First-principles data

Cd$_2$Al$_8$Sb$_2$AsP$_5$Se$_2$ [Pm, no. 6] was studied in PET-OMAD-S (machine-learned potential), where its unit cell volume (20 atoms) equals 470.2 Å³.
W$_3$N [P6$_3$22, no. 182] was studied in HSE06, where its unit cell volume (8 atoms) equals 104.6 Å³ and its volume per atom equals 13.07 Å³.
TaV$_2$W$_2$Si$_{10}$ [P6$_2$22, no. 180] was studied in r2SCAN, where its volume of the conventional unit cell equals 596.7 Å³ and its number of formula units Z equals 3.
Ge$_5$Se$_7$ [C2/m, no. 12] was studied in r2SCAN, where its unit cell volume equals 584.0 Å³, its number of formula units Z equals 2 and its volume per atom equals 24.34 Å³.
Within OFR2, SrPdAl$_3$ [I4mm, no. 107] is found to have a volume of the conventional unit cell of 205.9 Å³, a number of formula units Z of 2 and a volume per atom of 20.59 Å³.
Within r2SCAN, Ag$_7$Te$_2$Br$_3$ [Cmc2$_1$, no. 36] is found to have a volume of the unit cell of 1230 Å³, a number of atoms in the cell of 48 and a volume per atom of 25.62 Å³.
LaRh$_3$Ga$_2$ [P6/mmm, no. 191] was studied in r2SCAN, where its conventional cell volume equals 104.9 Å³ and its number of atoms in the cell equals 6.
ScTiCu$_2$As$_3$ [R3m, no. 160] was studied in r2SCAN, where its cell volume (hexagonal axes, Z = 3) equals 361.2 Å³.
GaSnSe$_3$ [P$\bar{3}$1m, no. 162] was studied in rVV10, where its cell volume V equals 270.7 Å³ and its number of formula units Z equals 2.
AlB2-type zirconium boride was studied in MACE-MPA-0 (machine-learned potential), where its unit cell volume equals 31.32 Å³ and its number of formula units Z equals 1.
Ba$_3$HfZr$_2$O$_9$ [P4/mmm, no. 123] was studied in SevenNet-l3i5 (machine-learned potential), where its cell volume (15 atoms) equals 228.4 Å³.
Ti$_7$NbN$_8$ [Fm$\bar{3}$m, no. 225] was studied in r2SCAN, where its unit cell volume (64 atoms) equals 617.6 Å³.
SnGeSi3 [R3m] was studied in LDA, where its conventional cell volume (hexagonal axes, 30 atoms) equals 672.4 Å³.
As$_2$S$_2$Se [R$\bar{3}$m, no. 166] was studied in LDA, where its unit cell volume (hexagonal axes, 15 atoms) equals 300.9 Å³.
h-BN [P63/mmc] was studied in rev-vdW-DF2, where its cell volume V equals 35.72 Å³, its number of formula units Z equals 2 and its volume per atom equals 8.931 Å³.
TaNb [Pm$\bar{3}$m, no. 221] was studied in PBE, where its cell volume V equals 36.39 Å³ and its number of formula units Z equals 1.